ThMgIr4 (F-43m) by r2SCAN meta-GGA -> formation energy -0.63 eV/atom
Ca3HfMn2O9 (P-3m1) by DFT (PBEsol) -> formation energy -2.72 eV/atom
K2NdIO6 (Fm-3m) by r2SCAN meta-GGA -> formation energy -1.83 eV/atom
MgZn3C4N8 (R-3m) by DFT-LDA (remark: doubtful: it includes the strain energy of another functional's geometry) -> formation energy -0.32 eV/atom
Na3IrCl6 (P21/c) by r2SCAN meta-GGA -> formation energy -1.52 eV/atom
V3Sn (Pm-3n) by r2SCAN meta-GGA -> formation energy -0.15 eV/atom [observed: formation enthalpy = -0.173 eV/atom (cubic, 298 K)]
TaMoPt4 (Pmmm) by optB86b-vdW (remark: doubtful: it includes the strain energy of another functional's geometry) -> formation energy -0.57 eV/atom
CaCeP2 (I41/amd) by r2SCAN meta-GGA -> formation energy -1.51 eV/atom
Sr2Bi2O5 (Pnma) by revPBE -> formation energy -1.85 eV/atom
Fr2TlAs (Amm2) by r²SCAN+rVV10 -> formation energy -0.38 eV/atom
Sc3Zn (Imma) by r2SCAN meta-GGA -> formation energy -0.16 eV/atom
BaCu8Zn4 (I4/mmm) by r2SCAN meta-GGA -> formation energy 0.00 eV/atom
CoPd4Cu (P4/mmm) by r2SCAN meta-GGA -> formation energy -0.05 eV/atom
SrSnSeS2 (Pnma) by HSE06+D3 -> formation energy -1.30 eV/atom
LaBiAl2O6 (R3) by DFT (PBEsol) -> formation energy -2.78 eV/atom
U2W (I4/mmm) by r2SCAN meta-GGA -> formation energy 0.25 eV/atom